USn in R-3m (+2.4% uniaxial strain along [0001]) was studied in r2SCAN meta-GGA (remark: doubtful), where its E(ε) − E(0) equals 7.416 meV per atom.
Within r2SCAN meta-GGA, SmScFe2Si2 in P4/nmm (no spin) is found to have a modulus of rigidity of 57.5 GPa and an elastic modulus (E) of 141 GPa.
Within r2SCAN meta-GGA, the (11-20) face of BaSiF6 (barium fluorosilicate) in R-3m (terminated by 2 F over BaSiF2) is found to have a surface energy of 0.33 J m⁻².
SmCo2B2 in I4/mmm was studied in r2SCAN meta-GGA, where its average interband dielectric loss factor ε″ over the 800–2500 nm band equals 23.
Tl2InNpI6 in R3 was studied in r²SCAN+rVV10, where its saturation magnetization equals 0.10 T.
Within r2SCAN meta-GGA, Sr3Al2Si2 in Immm is found to have a root mean square displacement (RMSD) of Sr along the crystallographic a axis at 298 K of 0.100 Å, a root-mean-square displacement of strontium atoms along b at 298 K of 0.100 Å, an rms displacement of Sr along c at 298 K of 0.102 Å, a root mean square displacement (RMSD) of Al along the crystallographic a axis at 298 K of 0.088 Å, a root-mean-square displacement of aluminum atoms along b at 298 K of 0.114 Å and an rms displacement of Al along c at 298 K of 0.087 Å.
La5SbBi4 in I4/m was studied in vdW-DF3-opt1, where its E_form equals -1.15 eV per atom.
Within r²SCAN+rVV10, Cs2CdSnTe4 in I-42m is found to have a minimum tin–tellurium bond distance d_min of 2.78 Å, a minimum cadmium–tellurium bond distance d_min of 2.89 Å and a nearest-neighbour Cs–Cs distance of 3.75 Å.
Within r2SCAN meta-GGA, Cu5Zn4Al in P4/m is found to have a transport spin polarisation Pt (negative for minority spin) of 0.00 %, a min. plasma freq. over all directions of 8.04 eV, a max. eigenvalue of the ωp tensor of 8.36 eV, a ρλ of 9.1 10⁻¹⁶ Ω m², a product of bulk resistivity and mean free path along the most favourable axis of 9.0 10⁻¹⁶ Ω m² and a ρ × λ (worst-case axis) of 9.4 10⁻¹⁶ Ω m².
Within PBEsol+U, Ba3RuFe2O9 in P-3m1 is found to have an average DOS within approximately ±0.4 eV of the Fermi level of 0.402 states/eV per atom, a spin polarization P close to the Fermi level of 58.20 % and a largest on-site spin moment of 4.131 μB.
Cr2InAs3 in P-6m2 was studied in r2SCAN meta-GGA, where its computed band gap equals 0.00 eV.
Within HSE06 hybrid DFT, Na2BiIO6 in Fm-3m (remark: doubtful: two programs disagree under PBEsol) is found to have a computed smallest valence-to-conduction band gap at the same k-point of 3.591 eV.